| compound | symmetry | theory | electron Fröhlich coupling constant | polaron binding energy E_pol (electron) [meV] | electron-polaron mass m_pol [m_e] | effective longitudinal optical phonon frequency [meV] |
|---|---|---|---|---|---|---|
| tetragonal Cd₂Cl₇Rb₃ | I4/mmm, no. 139 | r2SCAN+rVV10 and r2SCAN | 4.52 | 95 | 1.7 | 20 |